Simulation summary

Compound & Symmetry & Method & Real part of the dielectric function at 633 nm & ε″(633 nm) \\
\hline
NpSb & Fm$\bar{3}$m & r2SCAN+rVV10 & 8.1 & 11 \\
VCoAl & Cmcm & r²SCAN & -0.79 & 22 \\
ScMg$_{3}$Ag$_{2}$ & Pmc2$_{1}$ & r²SCAN & -13 & 17 \\
Sc$_{6}$AsSe$_{2}$S$_{3}$ & C2/m & r²SCAN & -2.4 & 4.0 \\